Simulation summary

formula; space group; case; method; remark; result
tetragonal Mn2HfSi2; I4/mmm; -; DFT-r2SCAN; -; "Fermi-level DOS including spin-orbit effects 0.37 per eV per atom; cohesion energy calculated with SO coupling 4.91 eV/atom"
TcHBrCl6; P1; -; r²SCAN+rVV10; -; "technetium 4d occupation number per atom 5.2; centre of gravity of the occupied Tc 4d states with respect to the top of the valence band -2.97 eV; hydrogen 1s occupation number per atom 0.5; centre of gravity of the occupied H 1s states with respect to the top of the valence band -6.54 eV; bromine 4p occupation number per atom 4.9; centre of gravity of the occupied Br 4p states with respect to the top of the valence band -1.89 eV"
orthorhombic Si3GeC4; Amm2; under an applied pressure of 3 GPa; r²SCAN0; -; calculated Eg 3.8 eV
monoclinic Bi2Ba6PSe; P21/c; -; r²SCAN+rVV10; -; "EFG Vzz (Bi) -13.0 ×10²¹ V/m²; ηQ(Bi) 0.62; abs(CQ) for Bi 132 MHz; maximum bismuth nuclear quadrupole resonance (NQR) frequency 21.3 MHz; EFG Vzz (P) -1.36 ×10²¹ V/m²; ηQ(P) 0.95"
orthorhombic CrFCl2; Immm; (001) biaxial strain, ε∥ = +2%, ε⊥ = 0; r²SCAN+rVV10; doubtful; effective mass of electrons 1.20 m_e
orthorhombic AlNaH4; Cmcm; -; r²SCAN+D3(BJ)-ATM; -; "average electronic part of the relative permittivity 2.720; isotropically averaged refractive index n(λ → ∞) 1.649"
tetragonal InSe; I4/mmm; valence-band holes; r²SCAN with spin–orbit coupling; The undoped crystal's own electrons and holes change the coefficient by 10 μV/K or more up to 10²⁰ per cm³ at 300 K, up to 10²⁰ at 600 K and up to 10²⁰ at 900 K, and the second set's often at heavier doping and lower temperature too. Those values, of which some even have their sign reversed, hang on the overlap, and on giving electrons and holes the same relaxation time. r2SCAN can close a real gap. HSE06 gives these bands a gap of 0.13 eV; "peak τ-scaled power factor σS²/τ at 300 K 9.9 ×10¹⁰ W/(m K² s); peak τ-scaled power factor σS²/τ at 600 K 32 ×10¹⁰ W/(m K² s); peak τ-scaled power factor σS²/τ at 900 K 60 ×10¹⁰ W/(m K² s)"
tetragonal ZnSrAsH; P4/nmm; -; r²SCAN with spin–orbit coupling; -; "depth of the split-off band below the valence-band maximum 0.26 eV; spin-orbit-induced spin splitting in the valence band 0.00 meV; coefficient α of the SOC-induced valence-band spin splitting 0.00 eV Å; conduction-electron spin splitting 0.00 meV; conduction-band spin-splitting coefficient α 0.00 eV Å"
monoclinic Ag3Y2HoS6; C2/m; -; r²SCAN+rVV10; 4f levels left out; calculated Eg 2.3 eV
tetragonal PtRhLaP; P4/nmm; -; DFT-r2SCAN; -; mean atomic volume 19 Å³/atom
NbPd2Au2; C2/m; -; DFT-r2SCAN; -; incompressibility 196 GPa
TaTe3; P21/m; -; DFT-HSE06; -; calculated band gap in the presence of spin-orbit coupling 0.00 eV
cubic TiRu(110)/tetragonal AlInAs2(100) [zincblende (110)] Schottky contact; -; -; r²SCAN+rVV10 with HSE06 band edges; this method failed a lab check: a barrier's change between two metals on one substrate; "n-type Schottky barrier 0.26 eV; p-type Schottky barrier 1.13 eV"
Sc4CNSe2; P2/m; -; DFT-r2SCAN; -; mean atomic volume 16 Å³/atom
orthorhombic Nb3ScC4; Cmmm; -; DFT-r2SCAN; -; "400–700 nm absorption cross section per volume of a sphere in water in the small-particle limit 12 μm²/μm³; 700–1350 nm absorption cross section per volume of a sphere in water in the small-particle limit 11 μm²/μm³"
tetragonal BeHg3Te4; I-42m; free carriers (electrons); r²SCAN with spin–orbit coupling; The undoped crystal's own electrons and holes change the coefficient by 10 μV/K or more up to 10¹⁸ per cm³ at 600 K and up to 10¹⁸ at 900 K, and the second set's often at heavier doping and lower temperature too. Those values hang on the gap, and on giving electrons and holes the same relaxation time. r2SCAN usually makes a gap too narrow. HSE06 gives these bands a gap of 0.60 eV; "peak τ-scaled power factor σS²/τ at 300 K 0.66 ×10¹⁰ W/(m K² s); peak τ-scaled power factor σS²/τ at 600 K 3.6 ×10¹⁰ W/(m K² s); peak τ-scaled power factor σS²/τ at 900 K 11 ×10¹⁰ W/(m K² s)"
isokite (CaMgPO4F); -; -; DFT-r2SCAN; -; "frequency of the strongest IR mode 997 cm-1; infrared intensity IIR of the strongest IR-active phonon 811 km/mol; total infrared intensity 4481 km/mol; max. polar LO freq. 1117 cm-1"
trigonal In4NSb3; P3m1; -; r²SCAN+SOC; -; electronic density of states near the Fermi level (within about 0.2 eV) 0.151 states/eV per atom
cubic IrAgTl2Cl6; Fm-3m; -; r²SCAN+rVV10; -; valence-band separation Ev1 − Ev2 0.00 eV
Pd2Ag2AuIn2; C2/m; -; DFT-r2SCAN; -; mean atomic volume 18 Å³/atom
tetragonal Ga4InCu3Y2; P-4m2; -; DFT-r2SCAN; -; "avg. Bader charge (Y) 1.70 e; avg. Bader charge (Cu) -0.62 e; avg. Bader charge (In) -0.07 e; avg. Bader charge (Ga) -0.37 e"
tetragonal CoGa3(100) on top of pyrite-type PdSb2(110); -; -; r²SCAN+rVV10; -; "work of separation 2.04 J/m2; shortest interatomic distance across the interface 2.43 angstrom; Φ(CoGa3) − Φ(PdSb2) 0.06 eV"
trigonal Ga2Au2MgBa; P-3m1; -; DFT-r2SCAN; -; "elastic tensor component C11 133 GPa; elastic tensor component C12 61.5 GPa; elastic tensor component C13 29.6 GPa; elastic tensor component C33 103 GPa; elastic tensor component C44 22.2 GPa; elastic tensor component C14 4.9 GPa"
Pd14PtZn; P4/mmm; -; DFT-r2SCAN; -; magnetic moment 0.3 μB/atom